First-principles data

Formula  Method  Energy per unit interface area [J m⁻²]
Rh on an AlGaN2(0001) substrate  r2SCAN meta-GGA  1.10
Ca on a GaAs(110) substrate  r2SCAN meta-GGA  -2.83
LaZn on a ZnO(10-10) substrate  r2SCAN meta-GGA  -2.19
Ni3Si on a Si(111) substrate, with Ir segregated at the interface  r2SCAN meta-GGA  0.23
TaIr on a SiGe(110) substrate  r2SCAN meta-GGA  1.03
Sb on a diamond(110) substrate  r2SCAN meta-GGA  3.54
SrSi on a Si(111) substrate, with Ti segregated at the interface  r2SCAN meta-GGA  0.40
Pd2Si on an AlN(000-1) substrate  r2SCAN meta-GGA  2.19
Pd2Ge on a CdTe(110) substrate  r2SCAN meta-GGA  0.77
TiIr3 on an AlN(000-1) substrate  r2SCAN meta-GGA  2.07
Sb on a GaAs(100) substrate  r2SCAN meta-GGA  0.65
PtPb4 on a 6H-SiC(0001) substrate  r2SCAN meta-GGA  1.50